First-principles data

At the r²SCAN level, the dilute limit of Cu doping in ScNiSn (P-62m) (remark: it replaces Ni; with a chemical potential of -0.55 eV for the replaced atom) shows an E_sol relative to the pure solute element of -0.18 eV.